DFT results

DFT-PBEsol predicts that CdInSbSe (R3m) has an isotropic shear modulus μ (Hill approximation) of 18.01 GPa, a VRH Young's modulus of 47.74 GPa, a second-order elastic constant C11 of 74.20 GPa, a second-order elastic constant C12 of 33.14 GPa, a second-order elastic constant C13 of 29.10 GPa and a second-order elastic constant C33 of 78.52 GPa.

PET-OMat-S (machine-learned potential) gives Li2MgSnTe4 (P2/m) an isotropic shear modulus μ (Hill approximation) of 16.16 GPa, a VRH Young's modulus of 41.07 GPa, a Hill-averaged Poisson ratio of 0.271, a longitudinal wave velocity of the polycrystalline aggregate of 3.159 km s⁻¹, a polycrystalline shear wave velocity of 1.771 km s⁻¹ and an elastic Debye temperature θ_D of 195.9 K.

PET-OMAD-S (machine-learned potential) predicts that Sr3HgF8 (Pm-3m) has an isotropic shear modulus μ (Hill approximation) of 20.71 GPa, a VRH Young's modulus of 57.11 GPa, a highest zone-center phonon frequency of the computed cell of 343.2 1/cm, a Hill-averaged Poisson ratio of 0.379, a longitudinal wave velocity of the polycrystalline aggregate of 4.392 km s⁻¹ and a polycrystalline shear wave velocity of 1.939 km s⁻¹.

DFT-PBEsol predicts that Tl2Se5 (C2/m) has an isotropic shear modulus μ (Hill approximation) of 11.54 GPa, a VRH Young's modulus of 30.69 GPa, a Hill-averaged Poisson ratio of 0.329, a longitudinal wave velocity of the polycrystalline aggregate of 2.516 km s⁻¹, a polycrystalline shear wave velocity of 1.269 km s⁻¹ and an elastic Debye temperature θ_D of 141.9 K.

PET-OMat-S (machine-learned potential) gives Y3Fe2Hg (P4/mmm) (remark: not the ground state) an isotropic shear modulus μ (Hill approximation) of 24.79 GPa, a VRH Young's modulus of 63.95 GPa, a second-order elastic constant C11 of 91.98 GPa, a second-order elastic constant C12 of 24.38 GPa, a second-order elastic constant C13 of 29.04 GPa and a second-order elastic constant C33 of 110.4 GPa.

DFT-PBEsol predicts that Cd2SrO3 (P-3m1) has an isotropic shear modulus μ (Hill approximation) of 45.53 GPa, a VRH Young's modulus of 121.6 GPa, a second-order elastic constant C11 of 190.4 GPa, a second-order elastic constant C12 of 99.84 GPa and a second-order elastic constant C13 of 89.02 GPa.

PET-MAD-S 1.6 (machine-learned potential) predicts that Hg3Zn2Te5 (R3m) has an isotropic shear modulus μ (Hill approximation) of 15.76 GPa, a VRH Young's modulus of 41.99 GPa, a second-order elastic constant C11 of 64.85 GPa, a second-order elastic constant C12 of 29.60 GPa, a second-order elastic constant C13 of 27.17 GPa and a second-order elastic constant C33 of 79.23 GPa.

PET-OMat-S (machine-learned potential) predicts that Ta3B2 (P4/mbm) has an isotropic shear modulus μ (Hill approximation) of 172.3 GPa, a VRH Young's modulus of 424.3 GPa, a second-order elastic constant C11 of 509.4 GPa, a second-order elastic constant C12 of 129.2 GPa, a second-order elastic constant C13 of 159.0 GPa and a second-order elastic constant C33 of 452.1 GPa.

MACE-MPA-0 (machine-learned potential) gives ZrPt3Ge4 (Pm) an isotropic shear modulus μ (Hill approximation) of 29.52 GPa, a VRH Young's modulus of 82.14 GPa, a Hill-averaged Poisson ratio of 0.391, a longitudinal wave velocity of the polycrystalline aggregate of 3.822 km s⁻¹, a polycrystalline shear wave velocity of 1.616 km s⁻¹ and an elastic Debye temperature θ_D of 208.5 K.

DFT-PBEsol predicts that TlIn3Br4 (Cmmm) has an isotropic shear modulus μ (Hill approximation) of 6.45 GPa, a VRH Young's modulus of 17.55 GPa, a Hill-averaged Poisson ratio of 0.360, a longitudinal wave velocity of the polycrystalline aggregate of 2.377 km s⁻¹ and a polycrystalline shear wave velocity of 1.111 km s⁻¹.

vdW-DF3-opt1 gives MgMo5Te8 (F-43m) an isotropic shear modulus μ (Hill approximation) of 18.35 GPa, a VRH Young's modulus of 51.45 GPa, a second-order elastic constant C11 of 112.4 GPa, a second-order elastic constant C12 of 74.48 GPa, a second-order elastic constant C44 of 17.96 GPa and a Hill-averaged Poisson ratio of 0.402.

PET-MAD-S 1.6 (machine-learned potential) gives Al8Pb (I4/mmm) an isotropic shear modulus μ (Hill approximation) of 20.02 GPa, a VRH Young's modulus of 55.24 GPa, a second-order elastic constant C11 of 96.78 GPa, a second-order elastic constant C12 of 69.61 GPa, a second-order elastic constant C13 of 62.69 GPa and a second-order elastic constant C33 of 107.1 GPa.

DFT-PBEsol predicts that NiAs-type BaO has an isotropic shear modulus μ (Hill approximation) of 30.08 GPa, a VRH Young's modulus of 79.79 GPa, a second-order elastic constant C11 of 115.4 GPa, a second-order elastic constant C12 of 67.46 GPa and a second-order elastic constant C13 of 38.17 GPa. In experiments on BaO (rock salt, Fm-3m), the shear modulus is 35.37 GPa (298 K, adiabatic, Hill average of single-crystal constants, ultrasonic pulse).

SevenNet-0 (machine-learned potential) gives Mg4Cd2Te5Se (P1) an isotropic shear modulus μ (Hill approximation) of 10.85 GPa, a VRH Young's modulus of 29.57 GPa, a highest zone-center phonon frequency of the computed cell of 248.2 1/cm, an E_mix (ref. Mg2CdTe3 and Mg2CdSe3, both Cc) of 8.476 meV/atom, a Hill-averaged Poisson ratio of 0.362 and a longitudinal wave velocity of the polycrystalline aggregate of 3.430 km s⁻¹.

DFT-PBEsol gives Ba4AsBr2Cl3 (Imm2) an isotropic shear modulus μ (Hill approximation) of 11.11 GPa, a VRH Young's modulus of 28.66 GPa, a highest zone-center phonon frequency of the computed cell of 163.1 1/cm, an E_mix (ref. Ba4AsBr5 and Ba4AsCl5, both Immm) of 8.309 meV/atom, a Hill-averaged Poisson ratio of 0.290 and a longitudinal wave velocity of the polycrystalline aggregate of 3.054 km s⁻¹.

PBEsol+D3 gives Ba2MgF6 (I4/mmm) an isotropic shear modulus μ (Hill approximation) of 39.24 GPa, a VRH Young's modulus of 99.19 GPa, a second-order elastic constant C11 of 143.3 GPa, a second-order elastic constant C12 of 35.75 GPa and a second-order elastic constant C13 of 47.92 GPa.